Calculated properties

## Nb2V3Ga in P63/mmc
DFT (r2SCAN) results
volume of the conventional unit cell: 180.4 Å³
number of atoms in the cell: 12
volume per atom: 15.03 Å³

## Pd2In in Pnma
DFT (r2SCAN) results
volume of the conventional unit cell (12 atoms): 198.1 Å³

## BaMgF4 (barium magnesium fluoride) in Cmc21
DFT (LDA) results
volume of the conventional unit cell (Z = 4): 326.9 Å³

## ZrPt in P4/nmm
DFT (r2SCAN) results
volume of the conventional unit cell: 77.16 Å³
number of atoms in the cell: 4

## ThAg2As2 in R-3m
hybrid DFT (HSE06) results
volume of the conventional unit cell (hexagonal axes, 15 atoms): 336.3 Å³

## PtBe4Al in F-43m
DFT (r2SCAN) results
volume of the conventional unit cell (Z = 4): 236.6 Å³

## SnWO4 in Ama2
r2SCANh results
volume of the conventional unit cell: 328.6 Å³
number of formula units Z: 4

## Cd3Zn3Se2Te4 in P3m1
PET-MAD-S 1.6 (machine-learned potential) results
volume of the conventional unit cell (12 atoms): 356.2 Å³
volume per atom: 29.68 Å³

## TiCoPtZn in F-43m
DFT (r2SCAN) results
volume of the conventional unit cell: 220.0 Å³
number of atoms in the cell: 16
volume per atom: 13.75 Å³

## ZnGa2S4 (zinc thiogallate) in P-3m1
SevenNet-0+D3(BJ) (machine-learned potential) results
volume of the conventional unit cell (14 atoms): 279.9 Å³
volume per atom: 19.99 Å³

## TiCo in R-3m
MEAM (force field) results
volume of the conventional unit cell (hexagonal axes, Z = 9): 237.5 Å³

## Ga4PSb3 in Pmm2
PET-OMAD-S (machine-learned potential) results
volume of the conventional unit cell: 208.9 Å³
number of formula units Z: 1